Simulation summary

According to DFT (r2SCAN), LuPdGa2 (Cmcm) has a formation energy of -0.8 eV/atom.

At the DFT (r2SCAN) level, VW3Mo4 (Pmmm) shows a formation energy of -0.1 eV/atom.

At the DFT (r2SCAN) level, MnCr3Ti2 (R-3m) shows a formation energy of 0.0 eV/atom.

According to DFT (r2SCAN), HfGaScO5 (Pm) has a formation energy of -3.3 eV/atom.

According to DFT (PBEsol), Zr3Au5 (P4/mmm) has a formation energy of -0.6 eV/atom.

At the r2SCAN+rVV10 level, HfIn2I6 (R-3) shows a formation energy of -0.8 eV/atom.

According to BEEF-vdW, In2Rh (Pnma) has a formation energy of -0.3 eV/atom.

According to DFT (r2SCAN), Rb2LiAlH6 (P-3m1) has a formation energy of -0.4 eV/atom.

At the DFT (r2SCAN) level, ZnIr5Mg2B2 (P4/mbm) shows a formation energy of -0.5 eV/atom.

At the hybrid DFT (HSE06) level, PbMg2SiP4 (I-4) shows a formation energy of -0.3 eV/atom.

According to vdW-DF-cx, ScTiN (Pnma) (remark: doubtful: it includes the strain energy of another functional's geometry) has a formation energy of -1.4 eV/atom.

At the DFT (r2SCAN) level, GaCo3Hf2 (P6_3/mmc) shows a formation energy of -0.4 eV/atom.

According to DFT (r2SCAN), Rh3CrMg2 (Cmmm) has a formation energy of -0.4 eV/atom.

At the r2SCAN+rVV10 level, C14H10O2N2Cl2 (P-1) shows a formation energy of -0.1 eV/atom.

At the DFT (r2SCAN) level, RhCo3S6 (R-3) shows a formation energy of -0.5 eV/atom.

According to DFT (r2SCAN), AlGa3Ir4La2 (P-4m2) has a formation energy of -0.9 eV/atom.

At the r2SCAN+rVV10 level, GeP (P-3m1) shows a formation energy of 0.1 eV/atom. In the lab, GeP (C2/m) shows a formation enthalpy of -21 kJ/mol (298.15 K).

At the DFT (r2SCAN) level, SbNbO4 (C2/c) shows a formation energy of -2.3 eV/atom.

At the DFT (r2SCAN) level, HfTi3N4 (Pmmm) shows a formation energy of -2.0 eV/atom.

At the DFT (r2SCAN) level, VPd8Al2 (C2/m) shows a formation energy of -0.5 eV/atom.

According to DFT (r2SCAN), Pt2Ca13 (P-1) has a formation energy of -0.3 eV/atom.

According to optB88-vdW, Al2Cd3ZnSrBaSi2 (P1) (remark: doubtful: it includes the strain energy of another functional's geometry) has a formation energy of -0.3 eV/atom.

According to r2SCAN+rVV10, OsRb2I2Br4 (Fmmm) has a formation energy of -1.0 eV/atom.

According to r2SCAN+rVV10, Pb2TeBrCl (C2/m) has a formation energy of -1.0 eV/atom.